First-principles data

Formula	Symmetry	Method	Unit cell volume (12 atoms) [Å³]
GdPdTe	No. 216	PBE	304.3